Simulation summary

Q: What does r2SCAN+U+rVV10 give for Ag2Cu2Cl5 (P21/m)?
A: The energy above the ground-state hull is 49 meV/atom and the ρ is 4.62 g/cc.

Q: What does r2SCAN+rVV10 give for KNa2TlCl4 (P2/m)?
A: The energy above the ground-state hull is 28 meV/atom, the atomization energy per atom is 3.27 eV/atom, the ρ is 3.43 g/cc and the SOC-corrected formation energy is -1.899 eV/atom.

Task: estimate the r2SCAN+rVV10 result for KLaMnTe3 (Cmcm).
Answer: energy above the ground-state hull 19 meV/atom, atomization energy per atom 4.02 eV/atom, ρ 4.81 g/cc and SOC-corrected formation energy -1.330 eV/atom

Q: What does r2SCAN+rVV10 give for C12H12Br2N2Zn (P-1)?
A: The energy above the ground-state hull is 161 meV/atom, the atomization energy per atom is 4.80 eV/atom and the ρ is 2.05 g/cc.